Within DFT (PBE), cotunnite-type barium fluoride is found to have a calculated density of 5.22 g/cc, an energy relative to competing phases of 41 meV per atom and a cohesive energy (E_coh) of 5.25 eV atom⁻¹. As measured, BaF2 (Pnma) has a density of 5.409 g/cm³ (orthorhombic). As measured, BaF2 (Fm-3m) has a cohesive energy of 5.297 eV per atom.
YNiMn2O6 [Immm, orthorhombic] was studied in DFT (r2SCAN), where its calculated density equals 5.79 g/cc, its cohesive energy (E_coh) equals 5.54 eV atom⁻¹ and its DOS at the Fermi level equals 0.15 per eV per atom.
Within DFT (r2SCAN), scandium chromate (Sc2Cr3O12) [R-3, rhombohedral] is found to have a calculated density of 2.50 g/cc, an energy relative to competing phases of -95 meV per atom and a cohesive energy (E_coh) of 5.51 eV atom⁻¹.
Lu2CuAgPb2 [P3m1] was studied in DFT (r2SCAN), where its calculated density equals 11.42 g/cc, its energy relative to competing phases equals 27 meV per atom, its cohesive energy (E_coh) equals 3.90 eV atom⁻¹ and its DOS at the Fermi level equals 0.13 per eV per atom.
CaAlGeH [P3m1, trigonal] was studied in r2SCAN+rVV10, where its calculated density equals 3.33 g/cc, its energy relative to competing phases equals -1 meV per atom and its cohesive energy (E_coh) equals 3.65 eV atom⁻¹.
Within DFT (r2SCAN), MgNiO2 [R-3m, rhombohedral] is found to have a calculated density of 5.21 g/cc, an energy relative to competing phases of 16 meV per atom and a cohesive energy (E_coh) of 5.08 eV atom⁻¹.
Within DFT (r2SCAN), Li10Fe2N7 [P1] is found to have a calculated density of 2.50 g/cc, an energy relative to competing phases of 62 meV per atom and a cohesive energy (E_coh) of 3.53 eV atom⁻¹.
Within DFT (r2SCAN), DyPo2 [Cmcm, orthorhombic] is found to have a calculated density of 9.55 g/cc, an energy relative to competing phases of 71 meV per atom and a DOS at the Fermi level of 0.28 per eV per atom.
Within r2SCAN+rVV10, YInTe2 [R3m] is found to have a calculated density of 5.66 g/cc, an energy relative to competing phases of 42 meV per atom and a cohesive energy (E_coh) of 4.12 eV atom⁻¹.
Within DFT (r2SCAN), Sr2CuH6 [P-3m1, trigonal] is found to have a calculated density of 4.07 g/cc, a cohesive energy (E_coh) of 2.74 eV atom⁻¹ and a DOS at the Fermi level of 0.20 per eV per atom.
KNi3PbS2 [R-3m] was studied in r2SCAN+rVV10, where its calculated density equals 5.60 g/cc, its cohesive energy (E_coh) equals 4.05 eV atom⁻¹ and its DOS at the Fermi level equals 0.09 per eV per atom.
La3RuN [Pnma, orthorhombic] was studied in DFT (r2SCAN), where its calculated density equals 7.41 g/cc, its energy relative to competing phases equals 11 meV per atom, its cohesive energy (E_coh) equals 5.36 eV atom⁻¹ and its DOS at the Fermi level equals 0.54 per eV per atom.
Mg2C [Fm-3m] was studied in DFT (PBEsol), where its calculated density equals 2.528 g/cc, its avg. NN distance rNN equals 2.347 Å, its lattice parameter a equals 5.421 Å and its average distance from the Mg site to its 4 nearest neighbors equals 2.347 Å. In the lab, it shows a density of 2.503 g/cm³ (cubic).
Li3Ti2V2O8 [C2/m] was studied in DFT (r2SCAN), where its calculated density equals 4.00 g/cc, its energy relative to competing phases equals 46 meV per atom and its cohesive energy (E_coh) equals 5.86 eV atom⁻¹.
Within DFT (r2SCAN), Th2Pd5In4 [R3m, rhombohedral] is found to have a calculated density of 10.13 g/cc, a cohesive energy (E_coh) of 4.53 eV atom⁻¹ and a DOS at the Fermi level of 0.565 per eV per atom.
Li5V3Te7O30 [P1, triclinic] was studied in r2SCAN+U, where its calculated density equals 4.63 g/cc and its energy relative to competing phases equals 24 meV per atom.